Compound; Symmetry; System; Functional; Remark; Result
wurtzite silicon carbide; -; Si_i defect, at the allowed chemical potentials that minimize its formation energy; r²SCAN with HSE06 band edges; -; formation energy (charge -2, Fermi level at VBM) 16.64 eV
rhombohedral SrCaNF; R3m; Li_Ca defect, at the allowed chemical potentials that minimize its formation energy; r²SCAN with HSE06 band edges; further charges may be stable; "formation energy (charge 0, Fermi level at VBM) 1.69 eV; formation energy (charge -1, Fermi level at VBM) 2.47 eV"
MgSnN2; Pna21; N vacancy, site 4a at 0.09 0.13 0.38, in equilibrium with the phases into which the crystal would decompose; r²SCAN with HSE06 band edges; -; "formation energy (charge +3, Fermi level at VBM) -0.57 eV; formation energy (charge +2, Fermi level at VBM) -0.58 eV; formation energy (charge +1, Fermi level at VBM) -0.38 eV; formation energy (charge 0, Fermi level at VBM) 1.80 eV; formation energy (charge -1, Fermi level at VBM) 4.47 eV"
Ag2CdSiSe2S2; C2; Cd vacancy, in the growth that favours it most; r²SCAN with HSE06 band edges; -; "formation energy (charge +2, Fermi level at VBM) 1.67 eV; formation energy (charge +1, Fermi level at VBM) 1.61 eV; formation energy (charge 0, Fermi level at VBM) 1.49 eV; formation energy (charge -1, Fermi level at VBM) 2.13 eV; formation energy (charge -2, Fermi level at VBM) 2.53 eV"
tetragonal Cu4SiP8; I41/a; Se_P defect, 16f site at (0.09, 0.14, 0.37), most favorable growth conditions for the defect; r²SCAN with HSE06 band edges; -; "formation energy (charge +1, Fermi level at VBM) 0.11 eV; formation energy (charge 0, Fermi level at VBM) 1.43 eV; formation energy (charge -1, Fermi level at VBM) 2.98 eV"
orthorhombic ZnBe2S3; Fdd2; S_i defect, at the allowed chemical potentials that minimize its formation energy; r²SCAN with HSE06 band edges; -; "formation energy (charge +2, Fermi level at VBM) 2.06 eV; formation energy (charge +1, Fermi level at VBM) 2.25 eV; formation energy (charge 0, Fermi level at VBM) 2.93 eV; formation energy (charge -2, Fermi level at VBM) 9.85 eV"
Bi2GeO5; Cmc21; Ge vacancy, in the growth that favours it most; r²SCAN with HSE06 band edges; -; "formation energy (charge +4, Fermi level at VBM) 2.04 eV; formation energy (charge +3, Fermi level at VBM) 1.25 eV; formation energy (charge +1, Fermi level at VBM) 3.15 eV; formation energy (charge 0, Fermi level at VBM) 3.49 eV; formation energy (charge -1, Fermi level at VBM) 5.48 eV; formation energy (charge -2, Fermi level at VBM) 7.39 eV"
monoclinic ordered CuAlTe0.5Se1.5; C2; Mg_Cu defect, at the allowed chemical potentials that minimize its formation energy; r²SCAN with HSE06 band edges; -; "formation energy (charge +1, Fermi level at VBM) -0.21 eV; formation energy (charge -1, Fermi level at VBM) 3.67 eV"